DFT results

double perovskite Cs2AgInF6 [Fm-3m] was studied in r2SCAN, quasi-harmonic to first order, at constant pressure, with the electrons' part, if any, where its heat capacity at constant pressure at 300 K (r2SCAN) equals 235 J/(mol K).

Within r²SCAN, intermetallic Co2NiPt8 [No. 12] is found to have an energy above the convex hull of 31 meV per atom, a cohesive energy of 5.51 eV per atom, an electronic density of states at the Fermi level N(EF) of 0.90 per eV per atom, a bare electronic specific heat coefficient γ of 23.4 mJ/(mol K²), a ρ_calc of 18.32 g/cm3 and an energy of formation including the spin-orbit interaction of -0.086 eV per atom.

intermetallic Sr2Ag7Sn [No. 115] was studied in r²SCAN, where its energy above the convex hull equals 100 meV per atom, its cohesive energy equals 2.88 eV per atom, its electronic density of states at the Fermi level N(EF) equals 0.37 per eV per atom, its bare electronic specific heat coefficient γ equals 8.7 mJ/(mol K²), its ρ_calc equals 7.34 g/cm3 and its energy of formation including the spin-orbit interaction equals -0.181 eV per atom.

Within r2SCAN+rVV10, AsCdPSn [No. 160] is found to have a constant-volume heat capacity (Cv, 50 K) of 36.4 J/(mol K), a constant-volume heat capacity (Cv, 100 K) of 63.2 J/(mol K), a constant-volume heat capacity (Cv, 200 K) of 86.0 J/(mol K), a constant-volume heat capacity (Cv, 298 K) of 92.8 J/(mol K), a constant-volume heat capacity (Cv, 600 K) of 98.0 J/(mol K) and a constant-volume heat capacity (Cv, 1000 K) of 99.2 J/(mol K).

Within r²SCAN, Sc3Pd2Ag4 [C2/c] is found to have an energy above the convex hull of 68 meV per atom, a cohesive energy of 3.97 eV per atom, an electronic density of states at the Fermi level N(EF) of 0.51 per eV per atom, a bare electronic specific heat coefficient γ of 10.89 mJ/(mol K²) and a ρ_calc of 8.03 g/cm3.

Within r²SCAN, Ca2RuGaN (calcium ruthenium gallium nitride) [No. 123] is found to have an energy above the convex hull of 105 meV per atom, a cohesive energy of 4.19 eV per atom, an electronic density of states at the Fermi level N(EF) of 0.27 per eV per atom, a bare electronic specific heat coefficient γ of 3.15 mJ/(mol K²) and a ρ_calc of 4.72 g/cm3.

La8RuAu5 [I-4] was studied in r²SCAN, where its energy above the convex hull equals 56 meV per atom, its cohesive energy equals 4.60 eV per atom, its electronic density of states at the Fermi level N(EF) equals 1.08 per eV per atom, its bare electronic specific heat coefficient γ equals 35.7 mJ/(mol K²), its ρ_calc equals 9.03 g/cm3 and its energy of formation including the spin-orbit interaction equals -0.703 eV per atom.

A 2D slab of Zr2VSe6 (zirconium vanadium selenide) [No. 148] (layer count 1) was studied in PBEsol+DMFT, where its γ equals 70.272 mJ/(mol K²).

Within r2SCAN+rVV10, V3Te4 (vanadium telluride) [No. 176] is found to have an energy above the convex hull of 68 meV per atom, a cohesive energy of 4.07 eV per atom, an electronic density of states at the Fermi level N(EF) of 0.43 per eV per atom, a bare electronic specific heat coefficient γ of 7.14 mJ/(mol K²), a ρ_calc of 6.05 g/cm3 and an energy of formation including the spin-orbit interaction of -0.522 eV per atom.

Within r²SCAN, intermetallic LaIrAl3 [No. 107] is found to have an energy above the convex hull of 94 meV per atom, a cohesive energy of 5.11 eV per atom, an electronic density of states at the Fermi level N(EF) of 0.56 per eV per atom, a bare electronic specific heat coefficient γ of 6.60 mJ/(mol K²), a ρ_calc of 6.76 g/cm3 and an energy of formation including the spin-orbit interaction of -0.746 eV per atom.

B4MnNb2SiV5 [No. 124] was studied in r2SCAN, harmonic, where its first phonon band gap edge ratio from r2SCAN (upper/lower, 1 when there is no gap) equals 1.21, its zero-point energy (r2SCAN) equals 69.0 meV per atom and its phonon entropy at 298 K calculated with r2SCAN equals 212 J/(mol K).

Within r²SCAN, intermetallic La6CoRh2Au [No. 146] is found to have an energy above the convex hull of 102 meV per atom, a cohesive energy of 4.73 eV per atom, an electronic density of states at the Fermi level N(EF) of 0.86 per eV per atom, a bare electronic specific heat coefficient γ of 20.4 mJ/(mol K²), a ρ_calc of 7.24 g/cm3 and an energy of formation including the spin-orbit interaction of -0.470 eV per atom.

LuPbH (lutetium lead hydride) [No. 187] was studied in r²SCAN, where its energy above the convex hull equals 0.0 meV per atom, its cohesive energy equals 3.75 eV per atom, its electronic density of states at the Fermi level N(EF) equals 0.20 per eV per atom, its bare electronic specific heat coefficient γ equals 1.44 mJ/(mol K²), its ρ_calc equals 11.34 g/cm3 and its energy of formation including the spin-orbit interaction equals -0.607 eV per atom.

Ta3NbCo4P4 (tantalum niobium cobalt phosphide) [No. 6] was studied in PBEsol+DMFT, where its γ equals 25.32 mJ/(mol K²).

PtAlGe [F-43m] was studied in r²SCAN, where its energy above the convex hull equals 55 meV per atom, its cohesive energy equals 5.07 eV per atom, its electronic density of states at the Fermi level N(EF) equals 0.34 per eV per atom, its bare electronic specific heat coefficient γ equals 2.43 mJ/(mol K²), its ρ_calc equals 9.40 g/cm3 and its energy of formation including the spin-orbit interaction equals -0.680 eV per atom.

intermetallic La2ScPt4Ga3 [No. 115] was studied in r²SCAN, where its energy above the convex hull equals 40 meV per atom, its cohesive energy equals 5.42 eV per atom, its electronic density of states at the Fermi level N(EF) equals 0.61 per eV per atom, its bare electronic specific heat coefficient γ equals 14.4 mJ/(mol K²), its ρ_calc equals 10.86 g/cm3 and its energy of formation including the spin-orbit interaction equals -1.095 eV per atom.

Sr3Al2Ge2 (strontium aluminum germanide) [No. 12] was studied in r²SCAN, where its energy above the convex hull equals 97 meV per atom, its cohesive energy equals 3.41 eV per atom, its electronic density of states at the Fermi level N(EF) equals 0.36 per eV per atom, its bare electronic specific heat coefficient γ equals 6.02 mJ/(mol K²) and its ρ_calc equals 3.81 g/cm3.

Within r2SCAN+rVV10, Ga3AsTeSe2 [Cm] is found to have an entropy of lattice vibrations at 50 K of 37.1 J/(mol K), an entropy of lattice vibrations at 100 K of 98.0 J/(mol K), an entropy of lattice vibrations at 200 K of 192.5 J/(mol K), an entropy of lattice vibrations at 298 K of 256.9 J/(mol K), an entropy of lattice vibrations at 600 K of 375.2 J/(mol K) and an entropy of lattice vibrations at 1000 K of 463.4 J/(mol K).

Within PBEsol+DMFT, SrCaCu2O4 (strontium calcium copper oxide) [No. 139] is found to have a γ of 6.832 mJ/(mol K²).

intermetallic MnFePtGa [No. 44] was studied in r²SCAN, where its energy above the convex hull equals 128 meV per atom, its cohesive energy equals 4.47 eV per atom, its electronic density of states at the Fermi level N(EF) equals 0.37 per eV per atom, its bare electronic specific heat coefficient γ equals 3.44 mJ/(mol K²), its ρ_calc equals 11.17 g/cm3 and its energy of formation including the spin-orbit interaction equals -0.361 eV per atom.

Within GGA-PBEsol, Ga2O3 (gallium oxide) [No. 160] is found to have a 298.15 K entropy of 91.45 J/(mol K). Experiment gives Ga2O3 (β, monoclinic, C2/m) a standard entropy of 85 J/(mol K).

intermetallic Co3Pd4 [No. 12] was studied in r²SCAN, where its energy above the convex hull equals 56 meV per atom, its cohesive energy equals 4.33 eV per atom, its electronic density of states at the Fermi level N(EF) equals 0.68 per eV per atom, its bare electronic specific heat coefficient γ equals 11.27 mJ/(mol K²) and its ρ_calc equals 10.57 g/cm3.

LaPdCu4 [F-43m] was studied in r²SCAN, where its energy above the convex hull equals 57 meV per atom, its cohesive energy equals 4.20 eV per atom, its electronic density of states at the Fermi level N(EF) equals 0.64 per eV per atom, its bare electronic specific heat coefficient γ equals 9.00 mJ/(mol K²) and its ρ_calc equals 8.99 g/cm3.

Within r²SCAN, Fe6GaGe [P4/mmm] is found to have an energy above the convex hull of 49 meV per atom, a cohesive energy of 4.39 eV per atom, an electronic density of states at the Fermi level N(EF) of 0.54 per eV per atom, a bare electronic specific heat coefficient γ of 10.24 mJ/(mol K²) and a ρ_calc of 8.19 g/cm3.